Calculated properties

Cu2Zn3O5 (Imm2) by AM05 (remark: doubtful) → volume of the unit cell (Z = 2) 232.1 Å³, volume per atom 11.60 Å³
Pt2AlTaO8 (Imm2) by r2SCAN → volume of the unit cell (Z = 2) 254.4 Å³
LiAgB2S4 (I-4) by PBEsol → volume of the unit cell (Z = 2) 241.9 Å³
Sn2Si4C3Ge3 (P3m1) by rev-vdW-DF2 → volume of the unit cell (12 atoms) 200.1 Å³, volume per atom 16.68 Å³
CoNi2Fe3 (P3m1) by PET-OMat-S (machine-learned potential) → volume of the unit cell (6 atoms) 67.90 Å³, volume per atom 11.32 Å³
CdTl4As4Se (R3m) by MACE-MPA-0+D3(BJ) (machine-learned potential) → volume of the unit cell (hexagonal axes) 892.8 Å³, number of formula units Z 3
TaFe3 (Fm-3m) by r2SCAN → volume of the unit cell 209.2 Å³, number of formula units Z 4
CrRhMoO6 (P42nm) by r²SCAN+U → volume of the unit cell 189.4 Å³, number of atoms in the cell 18
PbSc2ZrO6 (R32) by PBE → volume of the unit cell (hexagonal axes) 396.0 Å³, number of atoms in the cell 30, volume per atom 13.20 Å³
NaBiS2 (Fd-3m) by r²SCAN+rVV10 → volume of the unit cell 1494 Å³, number of formula units Z 16, volume per atom 23.35 Å³
Cs2ZrCl6 (P-3m1) by vdW-DF-cx → volume of the unit cell 269.9 Å³, number of atoms in the cell 9
Ba2HfGeO6 (P4/mmm) by PBEsol → volume of the unit cell 133.1 Å³, number of atoms in the cell 10
AcMg4Pd2 (P42/mnm) by r2SCAN → volume of the unit cell (14 atoms) 308.6 Å³
Ir2ZnGa (Fm-3m) by HSEsol → volume of the unit cell 212.7 Å³, number of formula units Z 4
Co2Cu5Ni5 (C2/m) by PBEsol → volume of the unit cell (Z = 2) 258.2 Å³
K3H2F (Immm) by SCAN+rVV10 → volume of the unit cell (Z = 2) 244.8 Å³, volume per atom 20.40 Å³